Calculated properties

KO6SbTe in Imma was studied in r2SCAN, where its total magnetic moment per formula unit equals 0.00 μB. N2SiY3 in Pmmn was studied in r2SCAN+rVV10, where its total magnetic moment per formula unit equals 0.00 μB. Within r2SCAN, B3Co2Fe2P in P21/m is found to have a total magnetic moment per formula unit of 0.00 μB. HgTe8V4 in F-43m was studied in r2SCAN+rVV10, where its total magnetic moment per formula unit equals 6.15 μB. antiperovskite Ca3OSn in Pm-3m was studied in r2SCAN, where its total magnetic moment per formula unit equals 0.00 μB. Within r2SCAN, CdI2-type TiCl2 in P-3m1 is found to have a total magnetic moment per formula unit of 0.00 μB. Within r2SCAN, Ta4As3Te in P-6m2 is found to have a total magnetic moment per formula unit of 0.00 μB. PdTe2 in P-3m1 was studied in PBEsol, where its total magnetic moment per formula unit equals 0.00 μB. Within LDA, Cs2CuH4 in I4/mmm (remark: doubtful: the smearing may have much effect on the result) is found to have a total magnetic moment per formula unit of 0.00 μB. MoCr47C48 in P-62m was studied in r2SCAN, where its total magnetic moment per formula unit equals 0.00 μB. Within HSE06, BiScTe3 in R3m is found to have a total magnetic moment per formula unit of 0.00 μB. Br2MnO2Zr in Pmm2 was studied in rev-vdW-DF2, where its total magnetic moment per formula unit equals 0.00 μB. PbO2 in Pnnm was studied in r2SCAN, where its total magnetic moment per formula unit equals 0.00 μB. Within r2SCAN, Na2MnCl4 in Pbam is found to have a total magnetic moment per formula unit of 0.00 μB. Within r2SCAN, CaCl8Cu2Sr in I422 (remark: another spin order may be lower) is found to have a total magnetic moment per formula unit of 2.00 μB. Ga24In7IrO48 in P1 was studied in HSE06, where its total magnetic moment per formula unit equals 0.00 μB. Within PBEsol, TiCoAl2 in R-3m (remark: another spin order may be lower) is found to have a total magnetic moment per formula unit of 0.71 μB. Within HSE06, AgMnS4Ti in Imma is found to have a total magnetic moment per formula unit of 0.00 μB. Within PBEsol+U, FeGd3In in Pm-3m (remark: doubtful; another spin order may be lower) is found to have a total magnetic moment per formula unit of 21.32 μB. Within PBE, HfSnTh in I4/mmm is found to have a total magnetic moment per formula unit of 0.00 μB. Within LDA, Eu4SSe2Te in Cmmm (remark: another spin order may be lower) is found to have a total magnetic moment per formula unit of 27.76 μB. Au2Cr in I4/mmm was studied in r2SCAN, where its total magnetic moment per formula unit equals 0.00 μB. Within HSE06, CdF3Tl in R-3c is found to have a total magnetic moment per formula unit of 0.00 μB. Pa3Sb in Pm-3m was studied in PBE, where its total magnetic moment per formula unit equals 0.00 μB. CsCl-type MnRh was studied in LDA (remark: other calculations of this phase find no net moment), where its total magnetic moment per formula unit equals 4.02 μB. RbS2Ta in P63/mmc was studied in r2SCAN+rVV10, where its total magnetic moment per formula unit equals 0.00 μB. ScW7 in Im-3m was studied in r2SCAN, where its total magnetic moment per formula unit equals 0.00 μB. Al2Te4Zn in I-4 was studied in HSEsol, where its total magnetic moment per formula unit equals 0.00 μB. F4Pd in I-4 was studied in r2SCAN, where its total magnetic moment per formula unit equals 0.00 μB. Within r2SCAN+D4, Pt3SiC32S16F48 in P-1 is found to have a total magnetic moment per formula unit of 0.00 μB. AmCa2O6Sb in Pc was studied in r2SCAN, where its total magnetic moment per formula unit equals 6.0 μB. Within BLYP, AuFePd4 in Pmmm is found to have a total magnetic moment per formula unit of 4.07 μB.